Calculated properties

When Rh$_2$KB$_2$H in No. 123 is calculated with DFT (r2SCAN), the density is 4.92 g/cm³, the energy above competing phases is 53 meV/atom, the cohesive energy is 4.74 eV/atom and the states at Fermi level is 0.09 per eV per atom.
When SnMgNa$_2$S$_4$ in No. 10 is calculated with DFT (r2SCAN), the density is 3.25 g/cm³, the energy above competing phases is 3 meV/atom and the cohesive energy is 3.56 eV/atom.
When tetragonal Fe4TiCaP4 in P4/mmm is calculated with r2SCAN+rVV10, the density is 5.63 g/cm³, the energy above competing phases is 82 meV/atom, the cohesive energy is 4.79 eV/atom and the states at Fermi level is 0.35 per eV per atom.
We ran DFT (r2SCAN) on SnRh$_2$Mg in No. 225 and found that its density is 9.34 g/cm³, its energy above competing phases is -48 meV/atom, its cohesive energy is 4.63 eV/atom and its states at Fermi level is 0.40 per eV per atom.